Simulation summary

PET-OMat-S (machine-learned potential) predicts that hcp Pt (P63/mmc) has a volume of the conventional unit cell (2 atoms) of 31.46 Å³. PBEsol predicts that TaW2Si6 (C2/m) has a volume of the conventional unit cell of 246.4 Å³, a number of atoms in the cell of 18 and a volume per atom of 13.69 Å³. PBEsol gives Ta3Ga2 (P4/mbm) a volume of the conventional unit cell (10 atoms) of 163.7 Å³ and a volume per atom of 16.37 Å³. r²SCAN predicts that SrMg2PAs (P3m1) has a volume of the conventional unit cell (5 atoms) of 120.4 Å³ and a volume per atom of 24.08 Å³. HSE06 gives ZnLuAlTe4 (I-4) a volume of the conventional unit cell (Z = 2) of 494.8 Å³ and a volume per atom of 35.34 Å³. r2SCAN+SOC gives Nb10Sn7 (P-31m) a volume of the conventional unit cell (17 atoms) of 333.6 Å³ and a volume per atom of 19.62 Å³. r²SCAN predicts that Co3RhIn4 (Im-3m) has a volume of the conventional unit cell of 254.2 Å³, a number of formula units Z of 2 and a volume per atom of 15.89 Å³. r2SCAN+D3(BJ) gives AlB3N4 (Imm2) a volume of the conventional unit cell (Z = 2) of 164.8 Å³. PBEsol predicts that CaZnSi (Cmcm) has a volume of the conventional unit cell of 244.4 Å³ and a number of atoms in the cell of 12. r²SCAN predicts that Ge5C (P2_1) has a volume of the conventional unit cell (Z = 2) of 208.6 Å³. r²SCAN predicts that ThRhSb (F-43m) has a volume of the conventional unit cell of 301.2 Å³ and a number of atoms in the cell of 12. r²SCAN predicts that Cs4AuI2Cl (P2/m) has a volume of the conventional unit cell (8 atoms) of 414.6 Å³. r²SCAN predicts that Ag3P11 (Cm) has a volume of the conventional unit cell of 575.1 Å³ and a number of formula units Z of 2. r2SCAN+rVV10 gives In(OH)3 (P1) a volume of the conventional unit cell (14 atoms) of 135.1 Å³. OFR2 predicts that Pt3Ga2 (P-3m1) has a volume of the conventional unit cell of 82.80 Å³ and a number of formula units Z of 1. r2SCAN+rVV10 predicts that K2Ag2SiS4 (Ibam) has a volume of the conventional unit cell of 902.9 Å³, a number of atoms in the cell of 36 and a volume per atom of 25.08 Å³.